Calculated properties

At the PBEsol level, Cu₂RuCa in R3m, rhombohedral shows a lowest ω_opt(Γ) (< 0 if imaginary) of 87.12 1/cm.
At the PBEsol level, Al₃Au₄ in I4/mmm, tetragonal ([110], [001] shear strain component = +3.6%) shows a lowest ω_opt(Γ) (< 0 if imaginary) of 41.28 1/cm.